compound & space group & functional & germanium phonon band centre [cm^-1] & sulfur phonon band centre [cm^-1] \\
\hline
GeS2 & I-42d & r2SCAN meta-GGA & 207 & 249 \\